Computed values

formula, symmetry, functional, unscreened plasma energy of free electrons [eV], least unscreened plasma energy over polarisations [eV], lowest plasmon [eV], sunlight absorbed by an opaque piece [%], daylight through a 10 nm film [%], width of hyperbolic range [eV]
orthorhombic Nb₄RuPt₃, Pmmm, r2SCAN meta-GGA, 6.45, 5.89, 13.04, 35, 14, 0.00